Simulation summary

With r2SCAN+rVV10, we obtain for RbSc5Te8 [C2/m] (at 300 K) a median MFP of heat-carrying phonons of 8.6 nm, a median group velocity of heat-carrying phonons of 1.5 km s⁻¹ and a thermal-conductivity-weighted median phonon lifetime of 6.5 ps.
With r2SCAN, we obtain for VCrP [Ima2] a volume magnetization μ_0M of 0.016 T and a spin polarisation at the Fermi level of -25 %.
Calculations on the 99Ru Mössbauer spectrum of HfCo2RuB [P4/mmm] with r2SCAN yield a ruthenium isomer shift referenced to metallic ruthenium of -0.13 mm/s, a quadrupolar coupling constant at the Ru nucleus of -0.65 mm/s, a V_zz(Ru) of -8.39 ×10²¹ V/m² and an EFG asymmetry parameter η at the Ru site of 0.00.
Calculations on a (0 0 1) slab of arsenopyrite-type RuSbS (terminated by Sb over S) with r2SCAN yield a vacuum work function of 4.74 eV.
With HSE06, we obtain for Pr₅Fe₂O₁₂ [C2/m, #12] (remark: 4f levels left out) a calculated energy gap for one spin direction of 2.74 eV.
With r2SCAN+rVV10, we obtain for cubic YMg (111) on an orthorhombic YAlO₃ (110) substrate, coincidence cell 3 (remark: this method failed a lab check: work of separation) an interface separation energy of 2.03 J m-2.
Calculations on TiAs [Fm-3m] with r2SCAN yield a maximum local moment m_max of 0.39 Bohr magnetons, a volume magnetization μ_0M of 0.00 T, a magnitude of the spin polarization at the Fermi level of 0.00 % and an energy by which FM order is favored over the best competing order of -7.5 meV per magnetic atom.
Calculations on ZnS [P4₂/mnm, #136] with HSE06 yield a total magnetic moment per atom of 0.00 μB per atom.
With r2SCAN, we obtain for Ba₂In₂O₅ [Pmm2, #25] a largest linear electro-optic coefficient of 3.95 pm/V, a maximum n³r of 39.2 pm/V and a highest n³r normalized by the relative permittivity in the field direction of 2.25 pm/V.
With r2SCAN, we obtain for TiNb₂Al₂ [P4/mbm, #127] a bulk modulus K of 150 GPa.
Calculations on Ca₂Y [Cmcm, #63] with r2SCAN yield a shear elastic modulus of 13.6 GPa, a modulus of elasticity of 34.2 GPa, a Poisson ratio (ν) of 0.26, a mass density of 2.41 g/cm³, a hydrostatic bulk modulus of 23.6 GPa and a universal anisotropy index (5G_V/G_R + K_V/K_R − 6) of 0.41.
With r2SCAN, we obtain for Mg₂SeS [R3m, #160] a shear elastic modulus of 19 GPa and a modulus of elasticity of 52 GPa.